Ba$_3$SrCa$_2$F$_6$ (C2/m, monoclinic) was studied in HSE, where its unit cell volume (24 atoms) equals 653.3 Å³ and its volume per atom equals 27.22 Å³. Within PET-MAD-S 1.6 (machine-learned potential), magnesium selenate (Cmcm, orthorhombic) is found to have a unit cell volume of 290.4 Å³ and a number of atoms in the cell of 24. Within PET-MAD-S 1.6 (machine-learned potential), Mo5W4 (P-3m1) is found to have a unit cell volume of 143.1 Å³, a number of atoms in the cell of 9 and a volume per atom of 15.90 Å³. Within r²SCAN, Co$_3$Si (P6$_3$/mmc, hexagonal) is found to have a unit cell volume of 84.72 Å³ and a number of atoms in the cell of 8. Within r2SCAN+SOC, Sr2ZnBi2 (Cmc21) is found to have a unit cell volume (Z = 4) of 681.5 Å³. Within r²SCAN, Na3NbS4 (I-43m) is found to have a unit cell volume of 362.2 Å³ and a number of formula units Z of 2. Sc$_4$Ga$_2$CN (P-3m1, trigonal) was studied in r²SCAN, where its unit cell volume (Z = 1) equals 131.4 Å³ and its volume per atom equals 16.43 Å³. Within GGA-PBE, Na4PtPdF12 (R-3m) is found to have a unit cell volume (hexagonal axes) of 774.4 Å³ and a number of atoms in the cell of 54. C15 HfCr$_2$ was studied in MS-B86bl, where its unit cell volume equals 346.1 Å³ and its number of atoms in the cell equals 24. Within r2SCAN+SOC, SrGaSi (Pmmm, orthorhombic) is found to have a unit cell volume of 143.3 Å³, a number of atoms in the cell of 6 and a volume per atom of 23.89 Å³. Within PET-OMat-S (machine-learned potential), Zr$_2$CN (P-3m1, trigonal) is found to have a unit cell volume (Z = 1) of 50.45 Å³. Within r²SCAN, Ca$_2$CuGe$_3$ (Pmm2, orthorhombic) is found to have a unit cell volume (6 atoms) of 129.2 Å³ and a volume per atom of 21.54 Å³. dipotassium selenide (Pnma, orthorhombic) was studied in r2SCAN+rVV10, where its unit cell volume equals 398.0 Å³, its number of atoms in the cell equals 12 and its volume per atom equals 33.17 Å³. Al$_2$AsN (P4/mmm, tetragonal) was studied in r²SCAN, where its unit cell volume (Z = 1) equals 54.07 Å³ and its volume per atom equals 13.52 Å³. Ca2Rh6GaSnGe2 (P-6m2) was studied in r2SCAN+D3(BJ)+SOC, where its unit cell volume (Z = 1) equals 210.5 Å³ and its volume per atom equals 17.54 Å³. Within mBEEF, Bi$_2$TaNbO$_8$ (P2, monoclinic) is found to have a unit cell volume of 161.4 Å³ and a number of atoms in the cell of 12. Within r²SCAN, MgPdGa (P-62m) is found to have a unit cell volume (9 atoms) of 145.4 Å³. NaBaZr2F11 (I41/a) was studied in r²SCAN, where its unit cell volume (Z = 8) equals 1598 Å³. Zr$_4$V$_8$W$_4$C$_5$N$_3$ (Fmm2, orthorhombic) was studied in GGA-PBEsol, where its unit cell volume (96 atoms) equals 1144 Å³. In$_3$Se$_2$ (R-3m, rhombohedral) was studied in r2SCAN+D4, where its unit cell volume (hexagonal axes, Z = 3) equals 397.6 Å³. Within OFR2, TaWV$_2$Ge$_2$ (P4mm, tetragonal) is found to have a unit cell volume (Z = 1) of 87.99 Å³. B$_2$AlNP$_2$ (Imm2, orthorhombic) was studied in GGA-PBEsol, where its unit cell volume equals 137.9 Å³ and its number of atoms in the cell equals 12. Within PBEsol+SOC, zinc-blende mercuric telluride is found to have a unit cell volume (Z = 4) of 275.2 Å³. Within r2SCAN+SOC, SnPbSe$_2$ (P4/mmm, tetragonal) is found to have a unit cell volume of 113.3 Å³ and a number of atoms in the cell of 4.